With r2SCAN+rVV10, we obtain for K2Ge3O7 [P-42_1m] a cell volume V (24 atoms) of 367.0 Å³.
Calculations on BaNb6O16 (barium niobium oxide) [Amm2] with r2SCAN yield a cell volume V of 606.2 Å³ and a number of formula units Z of 2.
With r2SCAN, we obtain for the K-Li-Pt-Al compound KLi2Pt6Al12 [R-3m] a cell volume V (hexagonal axes) of 2240 Å³ and a number of atoms in the cell of 126.
Calculations on MgSiPAs [Cc] with PBEsol yield a cell volume V of 351.2 Å³ and a number of formula units Z of 4.
With HSE06, we obtain for Cu5Au [C2/m] a cell volume V (Z = 2) of 156.2 Å³.
With GFN1-xTB (tight binding), we obtain for ZrS2 (zirconium(IV) sulfide) [Fm-3m] a cell volume V (12 atoms) of 245.1 Å³.
Calculations on Sm2CuFeO6 (samarium copper iron oxide) [P2_1/c] with r2SCAN+U yield a cell volume V (20 atoms) of 227.8 Å³.
With r2SCAN, we obtain for SrMg2As2 (strontium magnesium arsenide) [P-3m1] a cell volume V (Z = 1) of 125.0 Å³ and a volume per atom of 25.00 Å³.
Calculations on Zr3MoSb2 [P-4m2] with PBEsol yield a cell volume V of 124.0 Å³ and a number of formula units Z of 1.
With r2SCAN, we obtain for Rh2PtNiAl4 [R-3m] a cell volume V (hexagonal axes) of 316.8 Å³, a number of formula units Z of 3 and a volume per atom of 13.20 Å³.
With PBE, we obtain for pyrite-type PtSb2 [Pa-3] a cell volume V (Z = 4) of 281.4 Å³.
Calculations on the Ba-Ca-Zn-Cd compound Ba4Ca4ZnCd3 [Cm] with PET-OMAD-S (machine-learned potential) yield a cell volume V of 929.8 Å³ and a number of atoms in the cell of 24.
Calculations on NaLi2VO4 [I-42m] with r2SCAN yield a cell volume V of 180.3 Å³ and a number of atoms in the cell of 16.
With r2SCAN+SOC, we obtain for SrCaOsH6 (strontium calcium osmium hydride) [F-43m] a cell volume V (Z = 4) of 411.0 Å³ and a volume per atom of 11.42 Å³.
Calculations on BiVTe4 (bismuth vanadium telluride) [P2/m] with PBE+D3(BJ) yield a cell volume V of 170.0 Å³ and a number of atoms in the cell of 6.
Calculations on beta-elemental tin with HISS yield a cell volume V of 108.0 Å³ and a number of atoms in the cell of 4.